Simulation summary

When Zn3AsCl3 [Pm] is calculated with r2SCAN meta-GGA, the average distance between Cl and its 2 nearest neighbours is 2.401 angstrom.